crystal; space group; system; theory; mean phonon thermal conductivity κph at 300 K calculated using r2SCAN with van der Waals corrections [W/(m K)]; lattice contribution to the thermal conductivity along the least conducting axis at 300 K, calculated by solving the BTE with the r²SCAN functional [W/(m K)]; κL anisotropy (max/min) at 300 K from the r²SCAN phonon BTE; mean relative phonon linewidth at 300 K (BTE, r2SCAN) [%]; relative coherence contribution to the lattice thermal conductivity at 300 K (BTE, r2SCAN) [%]
Be2SeS; P-4m2; temperature: 300; Boltzmann equation in r²SCAN+rVV10; 80.7; 64.47; 1.38; 0.26; 0.08
Y2O2Se; P-3m1; temperature: 300; Boltzmann equation in r²SCAN+rVV10; 16.6; 15.14; 1.14; 1.05; 0.75